Simulation summary

Compound	Symmetry	Method	Result
Hg5SeTe4	I-4	GGA-PBEsol	cell volume V (20 atoms) 665.5 Å³
PtVSi	P63/mmc	GGA-PBEsol	cell volume V 80.98 Å³; number of formula units Z 2; volume per atom 13.50 Å³